With r2SCAN+rVV10, we obtain for Li2BaSnSe4 (I-42m) a unit cell volume (16 atoms) of 428.2 Å³. Calculations on Ag₆RbSb₃ (Cm, #8) with DFT (PBEsol) yield a unit cell volume (Z = 4) of 1056 Å³.